Calculations on tetragonal BaCa₂LaIr in P4/mmm with DFT-r2SCAN yield an interband ε2 (3 eV) of 8.1 and an interband ε2 (5 eV) of 3.0.

Calculations on trigonal barium zincate (BaZnO₂) in P3₁21 (-3% uniaxial strain parallel to [11̄00]) with DFT-HSE06 yield a mean transverse strain of 1.042 %.

Calculations on tetragonal Mg₅Ga₄Al in P4/mmm with DFT-r2SCAN yield a shear modulus of 30.5 GPa, a Young's modulus of 77.6 GPa, a Poisson ratio of 0.27, a density of 3.84 g/cm³, a hydrostatic bulk modulus of 56.4 GPa and a universal anisotropy index of 0.11.

Calculations on ErGa3 on AlN(0001) with r2SCAN with HSE06 band edges (remark: this method failed its lab check; 4f levels left out) yield an electron barrier of 1.94 eV and a hole barrier of 3.66 eV.

With HSE06 + SOC, we obtain for hole carriers in orthorhombic ZnBeTe₂ in Pmn2₁ a Seebeck coefficient at 600 K (doping 1e+18 per cm³) of 529 μV/K, a Seebeck coefficient at 600 K (doping 1e+19 per cm³) of 335 μV/K, a Seebeck coefficient at 600 K (doping 1e+20 per cm³) of 166 μV/K and a Seebeck coefficient at 600 K (doping 1e+21 per cm³) of 50 μV/K.

With DFT-r2SCAN, we obtain for orthorhombic InCm₂SbO₇ in Imma a mean Bader charge (In) of 1.99 e, a mean Bader charge (Cm) of 2.16 e, a mean Bader charge (Sb) of 3.06 e and a mean Bader charge (O) of -1.34 e.

With r2SCAN+rVV10 shifted to the HSE06 gap, we obtain for monoclinic lead dioxide (PbO₂) in P2₁/m a refractive index at 589 nm (at 30° from c) of 2.25, a refractive index at 589 nm (along b) of 2.35 and a refractive index at 589 nm (at 52° from a) of 2.38. In experiments on PbO2 (plattnerite, P42/mnm), the refractive index is 2.3 (in the basal plane).

Calculations on chalcopyrite-type LiPN₂ (T = 300 K) with DFT-r2SCAN yield a median free path (heat carriers) of 66 nm, a median speed (heat carriers) of 5.9 km/s and a median lifetime (heat carriers) of 11 ps.